Within r2SCAN, Ba and Sn on each other's sites in α-BaSn(PO4)2 (charge: 0) is found to have an antisite pair formation energy (nearby sites) of 7.15 eV.

La and Mg on each other's sites in LaMg3 (Fm-3m, no. 225) (charge: 0) was studied in r2SCAN, where its antisite pair formation energy (nearby sites) equals 1.62 eV.

Within r2SCAN, B and Fe on each other's sites in orthorhombic FeB4 (charge: 0) is found to have an antisite pair formation energy (nearby sites) of 3.16 eV.

Within r2SCAN, N and O on each other's sites in Mn5ON4 (Immm, no. 71) (charge: 0) is found to have an antisite pair formation energy (nearby sites) of -0.05 eV.

Sb and Se on each other's sites in orthorhombic Sb2Se3 (Pnma, no. 62) (charge: 0) was studied in r2SCAN+rVV10, where its antisite pair formation energy (nearby sites) equals 2.06 eV.

Hf and Te on each other's sites in Hf3Te2 (I4/mmm, no. 139) (charge: 0) was studied in r2SCAN+rVV10, where its antisite pair formation energy (nearby sites) equals 3.55 eV.

B and La on each other's sites in La3B2N4 (Immm, no. 71) (charge: 0) was studied in r2SCAN (remark: ends as another defect, in which an exchanged atom lies far from the site that it was given), where its antisite pair formation energy (nearby sites) equals 8.33 eV.

Mg and Sc on each other's sites in spinel MgSc2S4 (charge: 0) was studied in r2SCAN, where its antisite pair formation energy (nearby sites) equals 1.01 eV.

Within r2SCAN+U, O and V on each other's sites in monoclinic V2O3 (charge: 0) (remark: ends as another defect, in which an exchanged atom lies far from the site that it was given) is found to have an antisite pair formation energy (nearby sites) of 9.46 eV.